Calculated properties

LiLaO2 in P21/c
functional: DFT (PBE)
conventional cell volume: 213.0 Å³
number of formula units Z: 4
volume per atom: 13.31 Å³

ordered Zn$_{0.25}$Cd$_{0.25}$Hg$_{0.5}$S$_{0.5}$Te$_{0.5}$ in P3m1
functional: DFT-LDA
conventional cell volume: 436.6 Å³
number of atoms in the cell: 16

TaGe$_{2}$ in I4/mmm
functional: PET-OMat-S (machine-learned potential)
unit cell volume: 99.10 Å³
number of atoms in the cell: 6

Mg2CdZnO4 in P3m1
functional: PBEsol+D3(BJ)
volume of the unit cell: 102.1 Å³
number of formula units Z: 1

Au2Ag3 in R-3m
functional: r2SCAN meta-GGA
cell volume (hexagonal axes, Z = 3): 260.4 Å³

La$_{2}$MgTl in Fm-3m
functional: DFT (PBEsol)
unit cell volume (16 atoms): 477.0 Å³

Sb$_{2}$O$_{3}$ in Pccn
functional: r2SCAN meta-GGA
unit cell volume (20 atoms): 343.0 Å³
volume per atom: 17.15 Å³

sulvanite (Cu$_{3}$VS$_{4}$)
functional: optB86b-vdW
cell volume V (Z = 1): 153.8 Å³
volume per atom: 19.23 Å³

ScPb$_{2}$TaS$_{6}$ in Fm-3m
functional: PET-OMat-S (machine-learned potential)
volume of the unit cell: 942.8 Å³
number of formula units Z: 4
volume per atom: 23.57 Å³

Sr3OI3Br in P-1
functional: r²SCAN+rVV10
volume of the conventional unit cell (16 atoms): 547.4 Å³
volume per atom: 34.21 Å³

Zr$_{6}$Sb$_{2}$N in C2/m
functional: DFT (PBEsol)
cell volume V (Z = 2): 355.7 Å³
volume per atom: 19.76 Å³

BaYNi$_{2}$P$_{2}$ in P-3m1
functional: r2SCAN meta-GGA
unit cell volume: 115.7 Å³
number of formula units Z: 1
volume per atom: 19.28 Å³

hcp Zn in P6$_{3}$/mmc
functional: WC
volume of the unit cell (2 atoms): 28.42 Å³
volume per atom: 14.21 Å³

Mo3Fe3SiP2 in P-62m
functional: r2SCAN meta-GGA
volume of the conventional unit cell: 112.5 Å³
number of atoms in the cell: 9
volume per atom: 12.50 Å³

aragonite CaCO$_{3}$
functional: r²SCAN+rVV10
unit cell volume (20 atoms): 220.4 Å³

MgO in P6$_{3}$/mmc
functional: r2SCAN meta-GGA
unit cell volume: 446.4 Å³
number of formula units Z: 24

Sc$_{4}$AlN$_{4}$ in I4/mmm
functional: r2SCAN meta-GGA
unit cell volume (18 atoms): 214.4 Å³
volume per atom: 11.91 Å³

Mn2V3O8 in Pca21
functional: r²SCAN+U
unit cell volume: 576.7 Å³
number of formula units Z: 4
volume per atom: 11.09 Å³

Ca2As2O7 in P21/m
functional: r2SCAN meta-GGA
unit-cell volume (22 atoms): 320.1 Å³

Sc$_{3}$HfIr$_{2}$ in Pmc2$_{1}$
functional: r2SCAN meta-GGA
unit-cell volume (12 atoms): 237.6 Å³
volume per atom: 19.80 Å³

GdFe$_{4}$P$_{12}$ in Im-3
functional: PBE+U
volume of the unit cell (Z = 2): 473.3 Å³
volume per atom: 13.92 Å³

NiCo3Te8 in P-3m1
functional: r2SCAN meta-GGA
unit cell volume: 281.6 Å³
number of atoms in the cell: 12

Mg$_{2}$ZrSnO$_{6}$ in R3
functional: AM05
unit cell volume (hexagonal axes, 30 atoms): 346.8 Å³

BaZn(SeO$_{3}$)$_{2}$ in P2$_{1}$/m
functional: DFT (PBE)
volume of the conventional unit cell: 376.6 Å³
number of atoms in the cell: 20
volume per atom: 18.83 Å³

ZrB$_{2}$O$_{4}$F$_{2}$ in Fmm2
functional: HSE06 hybrid DFT
cell volume: 441.7 Å³
number of atoms in the cell: 36

ScGaSi2 in P-3m1
functional: r²SCAN+SOC
volume of the unit cell: 141.8 Å³
number of atoms in the cell: 8

LiFeSe$_{2}$ in Pna2$_{1}$
functional: r2SCAN meta-GGA
unit cell volume (Z = 4): 371.2 Å³

SrCo2As2 in I4/mmm
functional: DFT (PBEsol)
volume of the unit cell: 174.7 Å³
number of formula units Z: 2
volume per atom: 17.47 Å³

ZrFePt4 in #216
functional: r2SCAN meta-GGA
volume of the unit cell (24 atoms): 402.4 Å³

Mo$_{3}$TaS$_{8}$ in P-6m2
functional: PBE+D3(BJ)
conventional cell volume: 211.5 Å³
number of formula units Z: 1
volume per atom: 17.63 Å³

HfFeIrAl in F-43m
functional: TM
conventional cell volume (Z = 4): 229.0 Å³
volume per atom: 14.31 Å³

orthorhombic Bi$_{2}$WO$_{6}$ in Pca2$_{1}$
functional: r2SCAN meta-GGA
cell volume: 499.7 Å³
number of formula units Z: 4
volume per atom: 13.88 Å³